Calculations on Al<sub>2</sub>Co<sub>3</sub>Mo<sub>3</sub> in R32, no. 155 (at 12 gigapascals) with PET-OMat-S (machine-learned potential) yield a lowest zone-center optical phonon frequency (negative if imaginary) of 57.65 cm^-1. With r2SCAN meta-GGA, we obtain for L12 Ir<sub>3</sub>Zr a directionally averaged linear thermal expansion coefficient α<sub>L</sub> at 1000 K of 7.4 ppm/K and a directionally averaged linear thermal expansion coefficient α<sub>L</sub> at 1300 K of 7.5 ppm/K. With r²SCAN+U, we obtain for ferrous orthotitanate (Fe<sub>2</sub>TiO<sub>4</sub>) in C2/c, no. 15 (300 K) a median phonon mean free path for heat conduction of 24 nm, a median speed of heat-carrying phonons of 3.1 km s⁻¹ and a median τ<sub>ph</sub> (heat carriers) of 7.0 ps. With r²SCAN+rVV10, we obtain for non-crystalline silicon-hydrogen (73 at.% Si and 27 at.% H, 1.958 g/cc) (remark: a learned potential made the glass) a vibrational specific heat (harmonic, T = 100 K) of 0.320 J g⁻¹ K⁻¹, a vibrational specific heat (harmonic, T = 150 K) of 0.496 J g⁻¹ K⁻¹, a vibrational specific heat (harmonic, T = 200 K) of 0.640 J g⁻¹ K⁻¹, a vibrational specific heat (harmonic, T = 250 K) of 0.747 J g⁻¹ K⁻¹, a vibrational specific heat (harmonic, T = 300 K) of 0.825 J g⁻¹ K⁻¹ and a vibrational specific heat (harmonic, T = 400 K) of 0.925 J g⁻¹ K⁻¹. With HSE06 hybrid DFT, we obtain for the (0001) facet of GeAs<sub>2</sub>Te<sub>4</sub> in R-3m, no. 166 (Te-terminated, with As beneath, from the bulk band edges) a surface electron affinity (EA) of 4.2 eV. Calculations on Fe<sub>3</sub>WSi<sub>2</sub> in P4/mmm, no. 123 with DFT (PBEsol) yield a V/N of 11 Å³ per atom. With HSE06 hybrid DFT, we obtain for Np<sub>2</sub>CrBa<sub>3</sub>O<sub>9</sub> in P-3m1, no. 164 a calculated band gap of 2.0 eV. Calculations on a missing W atom in WLi<sub>4</sub>O<sub>5</sub> in P-1, no. 2 with r²SCAN with HSE06 band edges yield a double acceptor level (2-/1-) above E<sub>v</sub> of 2.94 eV, a double acceptor level (2-/1-) below E<sub>c</sub> of 2.12 eV, a transition level (4-/2-) above E<sub>v</sub> of 3.52 eV, a transition level (4-/2-) below E<sub>c</sub> of 1.54 eV, a transition level (6-/5-) above E<sub>v</sub> of 4.33 eV and a transition level (6-/5-) below E<sub>c</sub> of 0.73 eV. With r2SCAN meta-GGA, we obtain for ordered Hf<sub>0.75</sub>Zr<sub>0.25</sub>O<sub>2</sub> in P1, no. 1 a largest component of the Pockels tensor of 7.11 pm/V, a max. electro-optic FOM (n³r) of 72.4 pm/V and a maximum electro-optic figure of merit n³r/ε (ε along the field) of 3.11 pm/V. With r²SCAN+SOC, we obtain for Na2CdTeS in P3m1 a spin-orbit split-off energy of 0.59 eV, a VB spin splitting of 0.00 meV, a spin splitting Δ<sub>CB</sub> of 8 meV and a linear spin-splitting coefficient of the conduction band of 0.46 eV Å. With r²SCAN+U, we obtain for Sr2YFe3O8 in P4/mmm a pressure derivative of the highest mode frequency of 7.2 cm-1/GPa, a Grüneisen parameter of the highest-frequency mode of 1.45, a lowest mode Grüneisen constant from 50 cm-1 upwards of 0.52 and a B<sub>0</sub> of 145 GPa. Calculations on cubic LiBr(110) on an orthorhombic AlGaN<sub>2</sub>(100) [wurtzite (11-20)] substrate with r²SCAN+rVV10 with HSE06 band edges yield a valence-band edge of LiBr above that of AlGaN<sub>2</sub> of -1.04 eV and a conduction-band edge of LiBr above that of AlGaN<sub>2</sub> of 0.70 eV. With r²SCAN+U, we obtain for azurite (Cu<sub>3</sub>(CO<sub>3</sub>)<sub>2</sub>(OH)<sub>2</sub>) an electric field gradient V<sub>zz</sub> at H of 3.81 ×10²¹ V/m², a H quadrupolar asymmetry parameter η<sub>Q</sub> of 0.02, a H quadrupolar coupling constant C<sub>Q</sub> (absolute value) of 0.263 MHz, a highest pure quadrupole resonance frequency of hydrogen of 0.199 MHz, an electric field gradient V<sub>zz</sub> at C of 2.70 ×10²¹ V/m² and a C quadrupolar asymmetry parameter η<sub>Q</sub> of 0.13. With r²SCAN+U, we obtain for MoTl<sub>2</sub>KF<sub>6</sub> in Fm-3m, no. 225 a volume magnetization μ<sub>0M</sub> of 0.19 T. With r²SCAN shifted to the HSE06 gap, we obtain for Sc<sub>3</sub>YSe<sub>6</sub> in P2<sub>1</sub>/m, no. 11 a long-wavelength refractive index of 2.89, a high-frequency relative permittivity of 8.36, an index of refraction at 589 nm of 3.33, a double refraction at long wavelengths of 0.109, a birefringence at a wavelength of 589 nm of 0.217 and a photon energy at which the direct absorption coefficient reaches 1 μm⁻¹ of 1.71 eV. With BEEF-vdW, we obtain for MnCr<sub>2</sub>Zr in F-43m, no. 216 a lowest zone-center optical phonon frequency (negative if imaginary) of 234.2 cm^-1. With r2SCAN meta-GGA, we obtain for Nb<sub>2</sub>Hf<sub>2</sub>C<sub>3</sub> in C2/m, no. 12 an elastic constant C<sub>44</sub> of 153 GPa, an elastic constant C<sub>55</sub> of 129 GPa, an elastic constant C<sub>66</sub> of 169 GPa, an elastic constant C<sub>15</sub> of 36.5 GPa, an elastic constant C<sub>25</sub> of -9.2 GPa and an elastic constant C<sub>35</sub> of 21.6 GPa. Calculations on the (1 1 4) facet of Mn<sub>3</sub>Sr<sub>2</sub>Sb<sub>2</sub>O<sub>2</sub> in I4/mmm, no. 139 (terminated by half a plane of Mn, with SrSb beneath) with r2SCAN meta-GGA yield a local magnetic moment of the topmost Mn atoms of 3.84 μ_B. With r²SCAN+rVV10, we obtain for Ba<sub>3</sub>BO<sub>3</sub>P in P6<sub>3</sub>/mmc, no. 194 a mass density of 4.73 g/cm^3, a decomposition energy (negative if stable) of -35 meV atom⁻¹ and an E<sub>coh</sub> of 5.68 eV per atom. Calculations on recoil-free γ-ray resonance absorption by antimony-121 in RuZnSbO<sub>6</sub> in P4<sub>2</sub>nm, no. 102 with r2SCAN meta-GGA yield a chemical isomer shift of antimony with respect to InSb of 7.73 mm/s, a quadrupole coupling eQV_zz at the Sb site of 1.52 mm/s, an electric field gradient V<sub>zz</sub> at Sb of -3.46 ×10²¹ V/m² and a Sb quadrupolar asymmetry parameter η<sub>Q</sub> of 0.08. With r2SCAN meta-GGA, we obtain for Pb2CuNpO6 in C2/m a V/N of 14 Å³ per atom. With r2SCAN meta-GGA, we obtain for MgSr<sub>2</sub>F<sub>6</sub> in I4/mmm, no. 139 a ⟨V<sub>Bader</sub>⟩(Sr) of 16.8 Å3, a ⟨V<sub>Bader</sub>⟩(Mg) of 4.2 Å3 and a ⟨V<sub>Bader</sub>⟩(F) of 13.6 Å3. With r2SCAN meta-GGA, we obtain for PdK<sub>3</sub>H<sub>3</sub> in P4<sub>2</sub>/mnm, no. 136 a bandgap pressure coefficient α<sub>P</sub> of 4.7 meV/GPa, a calculated dE_g/d ln V of -0.08 eV and a bulk modulus (K) of 16.6 GPa. With r2SCAN meta-GGA, we obtain for Ga<sub>2</sub>MnHf<sub>6</sub> in P-62m, no. 189 a Fermi-level DOS projected onto Hf 5d orbitals (per eV per Hf atom) of 0.83, a Fermi-level DOS projected onto Mn 3d orbitals (per eV per Mn atom) of 0.69, a Fermi-level DOS projected onto Ga 4s orbitals (per eV per Ga atom) of 0.019 and a Fermi-level DOS projected onto Ga 4p orbitals (per eV per Ga atom) of 0.26. Calculations on MgCeNa<sub>2</sub>Se<sub>4</sub> in P2/m, no. 10 with r²SCAN+SOC yield a r2SCAN gap with SOC of 0.90 eV. Calculations on a W substitutional on Mo in ordered MoAs<sub>0.5</sub>P<sub>0.5</sub> in P-6m2, no. 187 (sublattice concentration 1/18) with r²SCAN+rVV10 (remark: doubtful: it includes the strain energy of another functional's geometry) yield a ΔE<sub>sub</sub> of 0.6 eV. With r²SCAN+U, we obtain for Ni<sub>5</sub>O<sub>8</sub> in C2/m, no. 12 a G of 78 GPa and an E-modulus of 203 GPa. Calculations on amorphous Si27As19Te31Se23 with r²SCAN+rVV10 (remark: a learned potential made the glass) yield a ρ of 4.142 g/cm^3, an E-modulus of 18.337 GPa, an average atomic coordination of 2.733, an average bond length of 2.450 angstrom and a ΔE<sub>f</sub> of -0.094 eV per atom. With HSE06 hybrid DFT, we obtain for a missing Zr atom complexed with a Ta substitutional on Hf in ordered Hf<sub>0.5</sub>Zr<sub>0.5</sub>O<sub>2</sub> in Pc, no. 7 (long-range-ordered alloy) (remark: some electrons of Ta_Hf–v_Zr(-7) may be the host's own; Ta_Hf–v_Zr(-7) may not be converged; Ta_Hf–v_Zr can rearrange into a lower defect; some electrons of Ta_Hf(-3) may be the host's own; v_Zr can rearrange into a lower defect) a complex binding energy (energy cost of separating the pair) for Ta<sub>Hf</sub>′′′ + V<sub>Zr</sub>′′′′ -> (Ta<sub>Hf</sub>–V<sub>Zr</sub>)′′′′′′′ of -0.98 eV. Calculations on electrons in the conduction band of TaAg<sub>3</sub>Se<sub>2</sub>S<sub>2</sub> in Cmm2, no. 35 with r²SCAN+SOC yield a maximum power factor divided by relaxation time at 300 K of 15 ×10¹⁰ W/(m K² s), a maximum power factor divided by relaxation time at 600 K of 23 ×10¹⁰ W/(m K² s) and a maximum power factor divided by relaxation time at 900 K of 23 ×10¹⁰ W/(m K² s). Calculations on Y<sub>5</sub>As<sub>4</sub>Te in C2/m, no. 12 with r²SCAN+rVV10 yield a R(450 nm) of 36 %, a R(550 nm) of 35 %, a R(633 nm) of 32 % and a R(650 nm) of 32 %. Calculations on cubic barium metatitanate in Pm-3m, no. 221 with DFT (PBE) yield an isotropic shear modulus of 106 GPa, an aggregate Young's modulus of 262 GPa, an orientation-averaged Poisson's ratio of 0.232, a c<sub>11</sub> of 282 GPa, a c<sub>12</sub> of 103 GPa and a c<sub>13</sub> of 103 GPa. In the lab, it shows a Young's modulus of 120 GPa (cubic, ceramic, above Tc), a C11 of 214 GPa (cubic) and a C12 of 140 GPa (cubic). In the lab, BaTiO3 (P4mm) shows a Poisson's ratio of 0.325 (298 K). In the lab, BaTiO3 (tetragonal, P4mm) shows a shear modulus of 67 GPa (polycrystal, 293 K, isotropic average from single-crystal data).